Calculated properties

Within r2SCAN meta-GGA, Y2NiSi (P21/m, no. 11) is found to have an elastic stiffness constant C11 of 125 GPa, an elastic stiffness constant C12 of 55.4 GPa, an elastic stiffness constant C13 of 47.4 GPa, an elastic stiffness constant C22 of 137 GPa, an elastic stiffness constant C23 of 71.2 GPa and an elastic stiffness constant C33 of 128 GPa.